First-principles data

Mn2FeOF5 [P-421m] | r2SCAN meta-GGA | volume of the unit cell (Z = 4) 435.6 Å³
Pb5SSe2Te2 [No. 160] | HSE06 hybrid DFT | volume of the unit cell (hexagonal axes) 922.9 Å³ | number of formula units Z 3